compound  symmetry  case  functional  remark  result  observed
tetragonal TiRh3Zn2  P4/mmm  -  r²SCAN  -  D(EF) 0.34 per eV per atom  -
cubic copper (111)/rhombohedral KYS2 (0001) Schottky contact, coincidence cell 4  -  -  r²SCAN+rVV10 with HSE06 band edges  this method failed a lab check: a barrier's change between two metals on one substrate  Schottky barrier height for electrons 2.92 eV; Schottky barrier height for holes 0.333 eV  -
rhombohedral ordered Sc0.4In0.6N  R3m  -  GGA-PBEsol  -  K0 141 GPa  -
Ag2SiTe3  Cc  Si vacancy  HSE06  further charges may be stable  E(0/−2) - E_VBM 0.56 eV; E_CBM - E(0/−2) 0.55 eV  -
C16H19ClO2S  P-1  -  r²SCAN+rVV10 shifted to the HSE06 gap  -  lowest photon energy with direct absorption coefficient α_dir ≥ 1 μm⁻¹ 4.12 eV; calculated energy difference ΔE (absorption onset minus band gap) 0.02 eV; α at 589 nm (direct transitions only) 0.00 per μm; ideal PCE at 0.5 μm absorber thickness (direct transitions only) 0.0 %  -
trigonal BaEuCu2Sb2  P-3m1  -  HSE06  -  calculated bandgap Eg for a single spin orientation 0.35 eV  -
monoclinic Sr6Te5Se  C2/m  at a temperature of 600 K  r²SCAN+rVV10  -  50% thermal conductivity accumulation frequency 47 cm^-1; 90% thermal conductivity accumulation frequency 88 cm^-1  -
tetragonal Pd2MnTe4  I41/amd  Sb on the Te site, on 1 of 16 sublattice sites  BEEF-vdW  -  density of electronic states g(E) within roughly 0.4 eV on either side of the Fermi level 0.644 states/eV per atom; spin polarisation of the electronic states near the Fermi level -13.19 %; total spin magnetic moment of the cell 10.56 Bohr magnetons; largest atomic spin magnetic moment 3.142 Bohr magnetons  -
Li2MgPuO4  I-4m2  -  r²SCAN+U  -  avg. Bader vol. (Li) 3.3 Å^3; avg. Bader vol. (Mg) 4.8 Å^3; avg. Bader vol. (Pu) 15.5 Å^3; avg. Bader vol. (O) 15.3 Å^3  -
tetragonal YCoFeGe2  I-4m2  -  WC  -  density of electronic states g(E) within roughly 0.4 eV on either side of the Fermi level 0.672 states/eV per atom  -
tetragonal TiIr3Al2  P4/mmm  -  r²SCAN  metallic, and in good metals electrons carry most of the heat  Pugh's ductility index (B/G) 2.03; longitudinal elastic wave velocity (vl) 5.54 km s⁻¹; transverse speed of sound 3.03 km s⁻¹; average sound speed v_avg 3.37 km s⁻¹; Debye temperature θD 417 K; minimum lattice thermal conductivity κ_min 1.1 W/(m K)  -
Ti3AlN2 MAX phase  -  -  GGA-PBEsol  -  lowest q = 0 optical phonon frequency ν_opt (minus sign if imaginary) 83.95 cm^-1; e-ph resistivity at 300 K (I ∥ ab) 51.14 μΩ-cm; 300 K lattice-scattering resistivity along c 60.34 μΩ-cm; electron-phonon mass enhancement parameter λ 0.428; electronic mean free path ℓ at 300 K 4.062 nm  -
cubic TiTaFeCo  F-43m  -  r²SCAN+rVV10  -  E_f -0.23 eV/atom  -
orthorhombic Ca2Pd2Ge  Fdd2  -  r²SCAN  -  magnetic moment 0.00 μB/atom  -
hexagonal tantalum diboride  -  -  r²SCAN+rVV10  -  mass density 12.36 g/cc; E_hull (compound itself excluded from the hull) 58 meV/atom; cohesive energy (E_coh) 7.68 eV/atom; DOS at EF 0.31 per eV per atom  density 12.58 g/cm³, cohesive energy 502.9 kcal/mol, or 7.269 eV per atom (derived from the formation enthalpy)
orthorhombic IrSb2  Pnnm  -  r²SCAN  -  N(EF) including spin-orbit coupling 0.30 per eV per atom  -